DFT results

r2SCAN gives CuAl3P2Te2 (P-4m2) a cell volume of 189.9 Å³, a number of formula units Z of 1 and a volume per atom of 23.73 Å³.
r2SCAN gives ScCu2Zn (P63/mmc) a cell volume of 120.4 Å³ and a number of atoms in the cell of 8.
r2SCAN+SOC predicts that Ag3Al5 (Pmmm) has a cell volume (8 atoms) of 132.1 Å³ and a volume per atom of 16.51 Å³.
PBEsol gives BeCdSe2 (I-42d) a cell volume (Z = 4) of 347.3 Å³.
PET-MAD-S 1.6 (machine-learned potential) gives GeSi3O8 (Cmmm) a cell volume of 195.8 Å³ and a number of atoms in the cell of 24.
PET-OMAD-S (machine-learned potential) predicts that V6WMo (P4/mmm) has a cell volume of 108.3 Å³ and a number of formula units Z of 1.
r2SCAN predicts that SrPdAs2O6 (R3m) has a cell volume (hexagonal axes) of 503.7 Å³, a number of atoms in the cell of 30 and a volume per atom of 16.79 Å³.
PBE predicts that rhombohedral AgBiSe2 (R-3m) has a cell volume (hexagonal axes) of 303.2 Å³ and a number of atoms in the cell of 12.
HSEsol+SOC gives W5Mo (P-3m1) a cell volume (6 atoms) of 93.22 Å³ and a volume per atom of 15.54 Å³.
PBEsol predicts that Re2BC (P-3m1) has a cell volume of 80.72 Å³, a number of atoms in the cell of 8 and a volume per atom of 10.09 Å³.
r2SCAN gives antifluorite K2O a cell volume of 257.6 Å³, a number of atoms in the cell of 12 and a volume per atom of 21.47 Å³.
PET-MAD-S 1.6 (machine-learned potential) gives LaAlTiO5 (C2/c) a cell volume (Z = 4) of 401.8 Å³.
CHGNet 0.3.0 (machine-learned potential) gives spinel MgGa2O4 (Fd-3m) a cell volume (56 atoms) of 604.3 Å³.
r2SCAN gives Al5P2As3 (R3m) a cell volume (hexagonal axes) of 656.5 Å³ and a number of formula units Z of 3.
PBE+D3 predicts that Bi2O2Se (I4/mmm) has a cell volume (10 atoms) of 186.3 Å³.
r2SCAN gives TaNi6Cd (P4/mmm) a cell volume of 97.65 Å³, a number of atoms in the cell of 8 and a volume per atom of 12.21 Å³.
vdW-DF3-opt2 gives Y2I3 (C2/m) a cell volume (20 atoms) of 712.0 Å³ and a volume per atom of 35.60 Å³.
PET-OMat-S (machine-learned potential) predicts that YFeGa5 (P4/mmm) has a cell volume of 123.0 Å³, a number of atoms in the cell of 7 and a volume per atom of 17.57 Å³.
r2SCAN gives Ti2PtSi2 (Immm) a cell volume of 149.4 Å³ and a number of formula units Z of 2.
PBEsol gives Rh7Co (Fm-3m) (remark: not the ground state) a cell volume of 423.5 Å³, a number of atoms in the cell of 32 and a volume per atom of 13.23 Å³.
PBE+D3(BJ) gives Pt2SSeTe2 (P3m1) a cell volume (6 atoms) of 127.2 Å³ and a volume per atom of 21.20 Å³.
r2SCAN gives RbInSe (Cmcm) a cell volume of 406.9 Å³, a number of atoms in the cell of 12 and a volume per atom of 33.91 Å³.
r2SCAN+rVV10 predicts that CuCoP (F-43m) has a cell volume of 144.4 Å³, a number of atoms in the cell of 12 and a volume per atom of 12.03 Å³.
PBEsol gives Nb3Co3Ge2Si (P-62m) a cell volume (Z = 1) of 122.0 Å³.
PBEsol predicts that In2CO (P-4m2) has a cell volume of 64.54 Å³, a number of formula units Z of 1 and a volume per atom of 16.13 Å³.
r2SCAN predicts that MgTa2N4 (Cm) has a cell volume of 164.1 Å³, a number of atoms in the cell of 14 and a volume per atom of 11.72 Å³.
PET-OMat-S (machine-learned potential) gives CaNi2P2 (I4/mmm) a cell volume (10 atoms) of 143.3 Å³ and a volume per atom of 14.33 Å³.
r2SCAN predicts that BaCuH3 (Cmc21) has a cell volume of 283.8 Å³, a number of atoms in the cell of 20 and a volume per atom of 14.19 Å³.
GFN1-xTB (tight binding) gives Ga5AlP4As2 (Cm) a cell volume (Z = 2) of 543.7 Å³.
r2SCAN predicts that VNbC2 (P-6m2) has a cell volume (4 atoms) of 47.77 Å³ and a volume per atom of 11.94 Å³.
vdW-DF predicts that KAlSi (P63/mmc) has a cell volume (Z = 2) of 177.3 Å³.
r2SCAN predicts that Ni4SnGe (Pmn21) has a cell volume of 151.8 Å³ and a number of formula units Z of 2.